{"formula": "triclinic Sn2BiSbTe5", "sg": "P1", "xc": "PBEsol", "unit cell volume (18 atoms) [Å³]": 594.2}
{"formula": "normal spinel magnesium thioindate", "xc": "r2SCAN", "unit cell volume (56 atoms) [Å³]": 1260}
{"formula": "alpha-dibismuth triselenide", "xc": "optB88-vdW", "unit cell volume (hexagonal axes) [Å³]": 444.3, "number of formula units Z": 3}
{"formula": "orthorhombic ErFeSn4", "sg": "Pmma", "xc": "PBE", "unit cell volume (Z = 2) [Å³]": 287.9}
{"formula": "orthorhombic BaSb2Te4", "sg": "Pnma", "xc": "r²SCAN+rVV10", "unit cell volume (Z = 4) [Å³]": 988.4, "volume per atom [Å³]": 35.30}
{"formula": "trigonal Ga5Al(BO3)6", "sg": "P-3", "xc": "r2SCAN", "unit cell volume (60 atoms) [Å³]": 507.6}
{"formula": "rhombohedral Fe3BiO8", "sg": "R-3m", "xc": "MACE-MPA-0 (machine-learned potential)", "remark": "doubtful: it relaxed to a cell whose proportions differ from the given one's by over 8%", "unit cell volume (hexagonal axes, 36 atoms) [Å³]": 508.2}
{"formula": "triclinic AlGa3Te10", "sg": "P1", "xc": "HSE06+D3", "unit cell volume [Å³]": 457.5, "number of formula units Z": 1}
{"formula": "CdMnS2", "sg": "Cm", "xc": "r2SCAN", "unit cell volume (8 atoms) [Å³]": 188.0}
{"formula": "cubic MgEu4Rh", "sg": "F-43m", "xc": "PBE+U", "unit cell volume [Å³]": 3256, "number of atoms in the cell": 96, "volume per atom [Å³]": 33.92}
{"formula": "orthorhombic YbYSc2O6", "sg": "Pmc21", "xc": "r2SCAN", "unit cell volume [Å³]": 242.4, "number of formula units Z": 2}
{"formula": "rhombohedral Cu4Sn3", "sg": "R-3m", "xc": "r2SCAN", "unit cell volume (hexagonal axes, Z = 3) [Å³]": 391.2}
{"formula": "rhombohedral ScInSeTe2", "sg": "R-3m", "xc": "rev-vdW-DF2", "unit cell volume (hexagonal axes, Z = 6) [Å³]": 848.7}
{"formula": "orthorhombic MgPtPdGa", "sg": "Pmmm", "xc": "SCAN", "unit cell volume (Z = 1) [Å³]": 58.07}
{"formula": "Pt5Sn2", "sg": "P4/mmm", "xc": "PBE", "unit cell volume (7 atoms) [Å³]": 126.2}
{"formula": "orthorhombic TiRhGe", "sg": "Pnma", "xc": "r2SCAN", "unit cell volume (Z = 4) [Å³]": 181.0, "volume per atom [Å³]": 15.08}